compound	space group	theory	remark	result
grossular garnet Ca3Al2Si3O12	-	DFT (r2SCAN)	-	unit-cell volume 1659 Å³; number of formula units Z 8
Cs2Cd3Te4	Ibam	DFT (r2SCAN)	-	unit-cell volume 1420 Å³; number of atoms in the cell 36; volume per atom 39.44 Å³
SrMg2AgSi	I4mm	DFT (LDA)	-	unit-cell volume (10 atoms) 221.8 Å³
ZrTa3C4	Cmmm	DFT (r2SCAN)	-	unit-cell volume (Z = 2) 184.3 Å³
HgZn5Se6	Pm	Stillinger-Weber (force field)	-	unit-cell volume (12 atoms) 283.1 Å³
InAl2P2As	P3m1	SevenNet-l3i5 (machine-learned potential)	-	unit-cell volume 140.2 Å³; number of formula units Z 1
Zr3CP	Cmcm	DFT (r2SCAN)	-	unit-cell volume 333.2 Å³; number of formula units Z 4
Pt6NiIrSi8	Cm	DFT (r2SCAN)	-	unit-cell volume (32 atoms) 467.1 Å³
Na3VO4	I-42m	DFT (LDA)	-	unit-cell volume (Z = 2) 226.5 Å³; volume per atom 14.15 Å³
PtSnSeS2	C2/m	rVV10	-	unit-cell volume (Z = 4) 507.4 Å³; volume per atom 25.37 Å³
La2YFe3Si6	C2/m	r2SCAN+rVV10	-	unit-cell volume (Z = 2) 416.8 Å³
Tl4Ga4SeSTe6	Amm2	MACE-MPA-0 (machine-learned potential)	-	unit-cell volume 1010 Å³; number of formula units Z 2; volume per atom 31.56 Å³
Li5Mg24	I-43m	DFT (PBEsol)	-	unit-cell volume 1326 Å³; number of formula units Z 2
CsIO3	R3m	DFT (PBE)	-	unit-cell volume (hexagonal axes, 15 atoms) 332.6 Å³
Ga2PAs	Cm	GFN1-xTB (tight binding)	-	unit-cell volume 370.8 Å³; number of atoms in the cell 16; volume per atom 23.17 Å³
V4Co2Ni2SiGe3	Fmm2	SevenNet-l3i5 (machine-learned potential)	-	unit-cell volume 675.0 Å³; number of formula units Z 4
C12H20N12Na2NiO18	P-1	r2SCAN+rVV10	-	unit-cell volume 580.4 Å³; number of atoms in the cell 65
Mg2CuInS4	I-42m	PET-OMat-S (machine-learned potential)	-	unit-cell volume (Z = 2) 358.1 Å³
SnWO5	P21/c	r2SCAN+rVV10	-	unit-cell volume (28 atoms) 335.4 Å³; volume per atom 11.98 Å³
Ba3V4O13	C2/c	RPBE	it relaxed far from the starting structure	unit-cell volume 1498 Å³; number of atoms in the cell 80; volume per atom 18.73 Å³
ZrGeSb	P4/nmm	hybrid DFT (HSE06)	-	unit-cell volume 125.2 Å³; number of atoms in the cell 6
CSi11	C222	PET-OMat-S (machine-learned potential)	-	unit-cell volume (24 atoms) 344.7 Å³
MgHg3Zn2S6	P3m1	DFT (PBEsol)	-	unit-cell volume (12 atoms) 273.8 Å³
Ti3NbP5	P21/m	r2SCAN+rVV10	-	unit-cell volume 1101 Å³; number of formula units Z 8